1. KPbBi (P63mc), (10-10) surface, 8.1 Å film: SevenNet-l3i5 (machine-learned potential) surface energy σ 0.25 J m-2
2. Pd20Te7 (R-3), (01-12) surface: r2SCAN surface energy σ 0.84 J m-2
3. MgPd2Sb (Fm-3m), (110) surface, 4.6 Å film: WC (remark: doubtful: it includes the strain energy of another functional's geometry) surface energy σ 0.84 J m-2
4. tetragonal W5Al3(001) slab (P4/mmm, #123): r2SCAN surface energy σ 2.52 J m-2
5. tetragonal Rb4Nb12O19(001) slab (I4/mmm, #139): r2SCAN surface energy σ 0.17 J m-2
6. SrAg4Au (P-6m2), (21-31) surface: r2SCAN surface energy σ 0.89 J m-2
7. orthorhombic CaPdAl(100) slab (Pbcm, #57), outermost layer Ca, subsurface Pd: r2SCAN surface energy σ 0.70 J m-2
8. tetragonal Zn2GeS4(112) slab (I-4, #82): r2SCAN surface energy σ 0.57 J m-2
9. Zr3Co3GaGe2 (P-62m), (11-21) surface: r2SCAN surface energy σ 1.85 J m-2
10. trigonal CaMg2N2(0001) slab (P-3m1, #164): r2SCAN surface energy σ 0.95 J m-2
11. orthorhombic MgNi2O3(O2) (Cmcm, #63), (010) face: r2SCAN surface energy σ 0.43 J m-2
12. tetragonal In3Ga2Te5(110) slab (I4/mmm, #139), 9.1 Å thick film: r2SCAN surface energy σ 0.24 J m-2
13. tetragonal PbTiO3(001) slab: r2SCAN surface energy σ 0.68 J m-2
14. tetragonal Cs4InI5(110) slab (I4, #79): r2SCAN+rVV10 surface energy σ 0.17 J m-2
15. triclinic RaAs8(011) slab (P-1, #2): r2SCAN surface energy σ 0.48 J m-2
16. tetragonal AuAg2S2(101) slab (I4/mmm, #139), 3.6 Å thick film: vdW-DF-C09 (remark: doubtful: it includes the strain energy of another functional's geometry) surface energy σ 0.70 J m-2
17. kyawthuite (BiSbO4), (111) face: r2SCAN+rVV10 surface energy σ 1.16 J m-2
18. triclinic NaTbP2S6(101) slab (P-1, #2), outermost layer 2 S, subsurface S: r2SCAN surface energy σ 0.28 J m-2
19. trigonal Co7Ni2(11-20) slab (P-31m, #162), 8.5 Å thick film: PET-OMat-S (machine-learned potential) surface energy σ 2.48 J m-2
20. orthorhombic La5RuSn2(010) slab (Pbam, #55), outermost layer La, subsurface Sn: r2SCAN surface energy σ 0.86 J m-2
21. hexagonal Co2AgAl(11-20) slab (P-6m2, #187), 6.7 Å thick film: PBEsol surface energy σ 1.71 J m-2
22. monoclinic Ca15Mg6Sb4As2S12(001) slab (C2/m, #12): r2SCAN+rVV10 surface energy σ 0.72 J m-2
23. spinel CaY2S4(100) slab: r2SCAN surface energy σ 0.55 J m-2
24. V3Cr2Ga (P-3m1), (01-12) surface, no spin: PBEsol surface energy σ 2.83 J m-2
25. orthorhombic KGaSb4(001) slab (Pnma, #62): r2SCAN+rVV10 surface energy σ 0.54 J m-2
26. trigonal SrZn2P2(11-20) slab (P-3m1, #164), 8.1 Å thick film: HSE06 surface energy σ 0.71 J m-2
27. Pb5S4Te (Immm), (100) surface, 8.5 Å film: r2SCAN surface energy σ 0.27 J m-2
28. monoclinic La3Au4Al2(001) slab (C2/m, #12), outermost layer Au, subsurface Al: r2SCAN surface energy σ 0.90 J m-2
29. monoclinic Cs2Mg3SnP4(100) slab (Cm, #8): r2SCAN+rVV10 (remark: may be polar) surface energy σ 0.48 J m-2
30. tetragonal Cr2As(110) slab (P4/nmm, #129), outermost layer a half layer of Cr, subsurface CrAs: r2SCAN surface energy σ 1.11 J m-2
31. hexagonal AlNb3O6(0001) slab (P6_322, #182): r2SCAN surface energy σ 1.53 J m-2
32. Li2SrCaCu2Si2S8 (P1), (010) surface: r2SCAN surface energy σ 0.34 J m-2